According to r2SCAN, SrTeF₆ (#14) has a unit-cell volume (32 atoms) of 486.7 Å³ and a volume per atom of 15.21 Å³.

According to PET-OMat-S (machine-learned potential), Fe₂Co₄NiPtB₄ (#38) has a unit-cell volume (24 atoms) of 223.5 Å³ and a volume per atom of 9.311 Å³.

According to PBEsol, Mg5SSe4 (Immm) has a unit-cell volume of 392.7 Å³, a number of formula units Z of 2 and a volume per atom of 19.63 Å³.

According to PBEsol, Ba2ZnCdSn2 (C2/m) has a unit-cell volume (24 atoms) of 760.2 Å³.

At the r2SCAN level, Ag₅SiO₄ (#58) shows a unit-cell volume of 566.8 Å³ and a number of atoms in the cell of 40.

According to PET-MAD-S 1.6 (machine-learned potential), MgY₂GeS₆ (#187) has a unit-cell volume (10 atoms) of 235.1 Å³ and a volume per atom of 23.51 Å³.

According to HSE06, K₂Na₂MgZn₃P₄ (#42) has a unit-cell volume of 1052 Å³ and a number of atoms in the cell of 48.

According to r2SCAN, Ba₂OS (#166) has a unit-cell volume (hexagonal axes) of 319.0 Å³ and a number of formula units Z of 3.

At the r2SCAN level, SrCuSn (#194) shows a unit-cell volume (Z = 2) of 163.5 Å³.

At the r2SCAN level, Bi₂GeO₅ (#36) shows a unit-cell volume of 469.1 Å³ and a number of formula units Z of 4.

At the r2SCAN level, ullmannite-type BiIrS shows a unit-cell volume of 236.6 Å³ and a number of formula units Z of 4.

At the r2SCAN level, CsNa₂Au₃Bi₂ (#166) shows a unit-cell volume (hexagonal axes, 24 atoms) of 739.3 Å³.

According to r²SCAN+rVV10, LaHS (#194) has a unit-cell volume of 107.6 Å³ and a number of atoms in the cell of 6.

At the r2SCAN level, NaEuPd₄ (#216) shows a unit-cell volume of 447.4 Å³ and a number of atoms in the cell of 24.

At the MEAM (force field) level, hcp titanium shows a unit-cell volume (2 atoms) of 35.22 Å³.

At the MACE-MPA-0 (machine-learned potential) level, Hf₃InO (#63) shows a unit-cell volume of 351.8 Å³, a number of atoms in the cell of 20 and a volume per atom of 17.59 Å³.

At the r2SCAN level, ZrMoC₂ (#194) shows a unit-cell volume of 91.36 Å³ and a number of formula units Z of 2.

At the PBEsol level, Cd3F2Br4 (I4/mmm) shows a unit-cell volume (18 atoms) of 531.7 Å³.

At the r²SCAN+U level, Ba₂NpTaO₆ (#12) shows a unit-cell volume (20 atoms) of 318.0 Å³.

According to BLYP+D3, Ca2BrI3 (P3m1) has a unit-cell volume of 233.4 Å³ and a number of formula units Z of 1.

According to PBEsol, Cs2BaMnBr6 (P-3m1) has a unit-cell volume (10 atoms) of 396.0 Å³.

At the PBEsol level, HfSi₅N₈ (#82) shows a unit-cell volume of 293.2 Å³ and a number of atoms in the cell of 28.

At the rMS-RPBEl level, RbLa₂TlSe₄ (#187) shows a unit-cell volume (Z = 1) of 275.5 Å³.

According to r²SCAN+SOC, Hf₃TaIn₈ (#139) has a unit-cell volume of 546.6 Å³, a number of formula units Z of 2 and a volume per atom of 22.78 Å³.

At the HSE06 level, FeMg₂ (#63) shows a unit-cell volume of 224.1 Å³ and a number of atoms in the cell of 12.

According to vdW-DF3-opt2, Bi₄SnTe₇ (#164) has a unit-cell volume (Z = 1) of 409.7 Å³.

At the MACE-MPA-0 (machine-learned potential) level, RuPt₃GeSi₃ (#146) shows a unit-cell volume (hexagonal axes, 24 atoms) of 345.1 Å³.

At the PBEsol level, calcium hexaboride (#221) shows a unit-cell volume of 70.43 Å³, a number of atoms in the cell of 7 and a volume per atom of 10.06 Å³.

At the r2SCAN level, LiSnO(AsO₄) (#15) shows a unit-cell volume of 405.4 Å³ and a number of atoms in the cell of 32.

According to r2SCAN, defect chalcopyrite mercury gallium selenide has a unit-cell volume of 366.2 Å³, a number of formula units Z of 2 and a volume per atom of 26.16 Å³.

According to HSE06+D3, Hf₂N₂S (#71) has a unit-cell volume (10 atoms) of 161.6 Å³ and a volume per atom of 16.16 Å³.

At the PBEsol level, ScTiFe3Re (R3m) (remark: not the ground state) shows a unit-cell volume (hexagonal axes) of 242.5 Å³ and a number of formula units Z of 3.